Simulation summary

crystal, functional, remark, result
2D heterostructure AlOCl/GaSe, r²SCAN+rVV10, -, binding energy 10.8 meV/Å²; spacing 3.51 Å; interface dipole -0.0784 eV
2D heterostructure MoTeSe/Mo0.5W0.5S2, r²SCAN+rVV10, -, binding energy 17.6 meV/Å²; spacing 3.46 Å; interface dipole 0.0103 eV
ZrNI on Bi2Te2Se, r²SCAN+rVV10, -, binding energy 13.95 meV/Å²; spacing 3.76 Å
2D heterostructure LaOCl/Mo0.25W0.75Se2, r²SCAN+rVV10, -, binding energy 13.1 meV/Å²; spacing 3.38 Å; interface dipole -0.0918 eV
2D heterostructure HfS3/SnS2, r²SCAN+rVV10, -, binding energy 14.42 meV/Å²; spacing 3.422 Å; interface dipole -0.057 eV
2D heterostructure CH/MoS2, r²SCAN+rVV10, -, binding energy 15.6 meV/Å²; spacing 2.76 Å; interface dipole -0.0994 eV
2D heterostructure PbI2/BiOBr, r²SCAN+rVV10, -, binding energy 9.21 meV/Å²; spacing 3.60 Å; interface dipole 0.00164 eV
MoTeS on PdSe2, r²SCAN+rVV10, -, binding energy 16.3 meV/Å²; spacing 3.21 Å; interface dipole 0.101 eV
2D heterostructure Bi2Se3/SiH, r²SCAN+rVV10, -, binding energy 8.60 meV/Å²; spacing 2.65 Å; interface dipole 0.0345 eV
BiOI on HfNI, r²SCAN+rVV10, "unreliable, as it has next to no gap", binding energy 13.04 meV/Å²; spacing 3.842 Å
CdCl2 on MgAl2Se4, r²SCAN+rVV10, -, binding energy 9.96 meV/Å²; spacing 3.48 Å; interface dipole -0.0326 eV
2D heterostructure GaS/BiBrTe, r²SCAN+rVV10, -, binding energy 11.8 meV/Å²; spacing 3.65 Å